r2SCAN+rVV10 predicts that amorphous Se-Sb (46 at.% Sb, balance Se) (remark: a learned potential made the glass) has a high-frequency dielectric constant of 12.6 and a static dielectric constant κ of 31.2.
r2SCAN+rVV10 gives amorphous Se-Ga-As (30 at.% Ga and 21 at.% As, balance Se) (remark: a learned potential made the glass) a high-frequency dielectric constant of 8.44 and a static dielectric constant κ of 12.9.
r2SCAN+rVV10 predicts that amorphous Si89Ba11 oxide (remark: a learned potential made the glass) has a high-frequency dielectric constant of 2.33 and a static dielectric constant κ of 5.43.
r2SCAN+rVV10 gives amorphous As28Sb8Te40Se24 (remark: a learned potential made the glass) a high-frequency dielectric constant of 14.0 and a static dielectric constant κ of 26.1.
r2SCAN+rVV10 predicts that amorphous W40Pb22Te38 oxide (remark: a learned potential made the glass) has a high-frequency dielectric constant of 4.17 and a static dielectric constant κ of 20.8.
r2SCAN+rVV10 predicts that amorphous AlLaON (43.2 at.% Al, 2.3 at.% La, 27.3 at.% O and 27.3 at.% N) (remark: a learned potential made the glass) has a high-frequency dielectric constant of 3.71 and a static dielectric constant κ of 11.0.
r2SCAN+rVV10 predicts that amorphous Sn-Zr-O (cation ratio Sn:Zr = 71:29) (remark: a learned potential made the glass) has a high-frequency dielectric constant of 4.32 and a static dielectric constant κ of 15.8.
r2SCAN+rVV10 predicts that amorphous Hf53Al47 oxynitride with 20% N (remark: a learned potential made the glass) has a high-frequency dielectric constant of 4.26 and a static dielectric constant κ of 17.3.